r²SCAN gives CaTa2Ir2 (I4/mmm) an unscreened Drude ħω_p of 3.60 eV, a lowest plasmon excitation energy of 15.28 eV, a solar absorptivity of the opaque material of 51 %, a visible transmittance T_vis at a film thickness of 10 nm of 35 %, a spectral width of the indefinite-permittivity range of 0.00 eV and an average interband contribution to Im(ε) in the 800–2500 nm range of 28. r²SCAN predicts that trigonal InGa2F9 (P321) (remark: signs depend on the cell's orientation) has an EO coefficient r41 of -0.33 pm/V and an EO coefficient r11 of -0.09 pm/V. PBEsol gives Mo3Ru (P4/mmm) an elastic-constant Debye temperature TD of 421.9 K. PBEsol predicts that monoclinic AlGa2P2Sb (Cm) (biaxially strained by +2% in the (100) plane) (remark: doubtful) has a total (electronic + ionic) dielectric constant of 14.4. HSE06 gives cubic KTaO3 an a-axis lattice constant of 3.986 Å. Experiment gives it a = 3.989 Å (single crystal). HSE06 gives MgCd2ZnSe4 (I-4) a calculated minimum vertical gap between the valence and conduction bands of 2.23 eV and a calculated fundamental gap including spin–orbit effects of 2.10 eV. MACE-MPA-0 (machine-learned potential) predicts that tetragonal Rb2NaAuO (P4/mmm) (remark: without LO-TO splitting) has a highest Γ-point phonon frequency of 410 cm-1. LDA predicts that Zn substituting for In in AuInSn (F-43m) (1 in 8) (remark: doubtful: it includes the strain energy of another functional's geometry) has a substitutional energy of 0.31 eV. Boltzmann equation in PET-MAD, on a structure that the potential relaxed and DFT didn't gives rhombohedral BaSr2As2O8 (R-3) (temperature: 300) a wave-like tunneling fraction of κL at room temperature from the Boltzmann transport equation with a machine learning potential of 17.07 %, a four-phonon scattering fraction for heat-carrying phonons at room temperature (BTE, MLIP) of 12.5 %, a phonon mean free path at 50% cumulative lattice thermal conductivity at room temperature (BTE, machine-learning potential) of 7.1 nm, a BTE-calculated a-axis lattice thermal conductivity κL at room temperature using a machine learning potential (MLP) of 1.69 W m⁻¹ K⁻¹, a κ_lat along the b axis at room temperature from the phonon Boltzmann equation with a machine-learned potential of 1.69 W m⁻¹ K⁻¹ and a κL,c(300 K) from MLIP + phonon BTE of 2.50 W m⁻¹ K⁻¹. r²SCAN gives orthorhombic MnRhP2 (Pmc21) a bulk elastic modulus of 114 GPa. rVV10 predicts that VZr2Se2S4 (C2/m) (remark: doubtful: the cell and its end members may not have kept one structure) has a VZr2S6–VZr2Se6 mixing energy (P-31m endmembers as reference) of 1.262 meV/atom. r²SCAN gives cubic Fe2HfSb (Fm-3m) an interband ε2 at 0.5 eV of 30, an interband ε2 at 0.75 eV of 26, an interband ε2 at 1 eV of 22, an interband ε2 at 1.25 eV of 19, an interband ε2 at 1.5 eV of 17 and an interband ε2 at 2 eV of 14. r²SCAN with HSE06's shift gives a-Ge36Se59Si5 (remark: a learned potential made the glass) a real part of the refractive index at 1550 nm of 2.842. HSE06 gives monoclinic Al8P3As4Sb (Pm) a calculated smallest direct gap of 1.405 eV. r²SCAN gives tetragonal KNaLi2Se2 (P4mm) an atomic volume of 22.4 Å3/atom. r²SCAN+U+rVV10 gives NiS2O6F2 (P-3) a density of states effective mass for electrons of 28 m_0, an effective conduction band density of states (300 K) of 3.7e+21 per cm³, a splitting between the lowest CB and the next like-spin CB of 0.00 eV, a separation between Ec↑ and Ec↓ of 1.58 eV, a mh* of 3.0 m_0 and a density of states effective mass of holes of 8.1 m_0.